Calculated properties

Calculations on C10H10O2S2 [P21] with r2SCAN+rVV10 yield a valence-band separation Ev1 − Ev2 of 0.00 eV.

Calculations on Ca2SnO4 [P42/ncm] with DFT-r2SCAN yield a valence-band separation Ev1 − Ev2 of 0.00 eV.

Calculations on delafossite YCuO2 [R-3m] with DFT-r2SCAN yield a valence-band separation Ev1 − Ev2 of 0.18 eV.

Calculations on RbK5Br6 [C2/m] with r2SCAN+rVV10 yield a valence-band separation Ev1 − Ev2 of 0.00 eV.

With r2SCAN+rVV10, we obtain for C4H12N18O4Zn [P21/c] a valence-band separation Ev1 − Ev2 of 0.00 eV.

With DFT-r2SCAN, we obtain for RbAcSiO4 [P21/m] a valence-band separation Ev1 − Ev2 of 0.00 eV.

With DFT-r2SCAN, we obtain for Er3Au3Sb4 [I-43d] a valence-band separation Ev1 − Ev2 of 0.00 eV.

Calculations on InNb3O9 [P21] with DFT-r2SCAN yield a valence-band separation Ev1 − Ev2 of 0.00 eV.

With r2SCAN+rVV10, we obtain for Tl2SrZrSe4 [P2/m] a valence-band separation Ev1 − Ev2 of 1.01 eV.

Calculations on C9H12BrN3O4S [P-1] with r2SCAN+rVV10 yield a valence-band separation Ev1 − Ev2 of 0.05 eV.

Calculations on Ca3Al2Ge3O12 garnet with DFT-r2SCAN yield a valence-band separation Ev1 − Ev2 of 0.00 eV.

With r2SCAN+rVV10, we obtain for K2BaSbF [P4/mmm] a valence-band separation Ev1 − Ev2 of 0.00 eV.

Calculations on CaYCuS3 [P21/m] with DFT-r2SCAN yield a valence-band separation Ev1 − Ev2 of 0.24 eV.

Calculations on AlPSe4 [P222] with r2SCAN+rVV10 yield a valence-band separation Ev1 − Ev2 of 0.48 eV.

Calculations on C4H2O3 [P212121] with r2SCAN+rVV10 yield a valence-band separation Ev1 − Ev2 of 0.00 eV.

With r2SCAN+rVV10, we obtain for BaSiSe3 [P21/c] a valence-band separation Ev1 − Ev2 of 0.11 eV.

Calculations on RaIn2Po4 [I422] with r2SCAN+rVV10 yield a valence-band separation Ev1 − Ev2 of 0.20 eV.

With DFT-r2SCAN, we obtain for Y6Ge3S14 [P3] a valence-band separation Ev1 − Ev2 of 0.99 eV.

Calculations on Cs2TiI2Br4 [I4/mmm] with r2SCAN+rVV10 yield a valence-band separation Ev1 − Ev2 of 0.00 eV.

With DFT-r2SCAN, we obtain for BaBiO(BO3) [C2/m] a valence-band separation Ev1 − Ev2 of 0.10 eV.

With r2SCAN+rVV10, we obtain for C6H11O5N [P1] a valence-band separation Ev1 − Ev2 of 0.27 eV.

With r2SCAN+rVV10, we obtain for C13H18N4O3S [P-1] a valence-band separation Ev1 − Ev2 of 0.00 eV.

Calculations on Cs2TlSbF6 [R3] with DFT-r2SCAN yield a valence-band separation Ev1 − Ev2 of 1.74 eV.

Calculations on TlGeCl3 [P21/m] with r2SCAN+rVV10 yield a valence-band separation Ev1 − Ev2 of 0.00 eV.

With DFT-r2SCAN, we obtain for Li3AlBi2 [Ibam] a valence-band separation Ev1 − Ev2 of 0.20 eV.

With DFT-r2SCAN, we obtain for YBe2B4O8(BO3) [Pna21] a valence-band separation Ev1 − Ev2 of 0.00 eV.

With DFT-r2SCAN, we obtain for Mg3H5F [P2/m] a valence-band separation Ev1 − Ev2 of 0.15 eV.

Calculations on SrCaMg30O32 [P4/mmm] with DFT-r2SCAN yield a valence-band separation Ev1 − Ev2 of 0.00 eV.

With r2SCAN+rVV10, we obtain for Cs3RbK2Cl6 [C2/m] a valence-band separation Ev1 − Ev2 of 0.00 eV.

With DFT-r2SCAN, we obtain for trigonal LaSc3(BO3)4 a valence-band separation Ev1 − Ev2 of 0.10 eV.

Calculations on Dy2O2S [P-3m1] with DFT-r2SCAN yield a valence-band separation Ev1 − Ev2 of 0.00 eV.

Calculations on Na3Li2ReO6 [C2/m] with DFT-r2SCAN yield a valence-band separation Ev1 − Ev2 of 0.08 eV.